Calculations on tetragonal VZn2Ge (space group P4/mmm) with PBE yield a cell volume (4 atoms) of 57.85 Å³.
Calculations on orthorhombic TaVSn2 (space group Imm2) with r2SCAN+D3(BJ) yield a volume of the unit cell (Z = 6) of 509.2 Å³.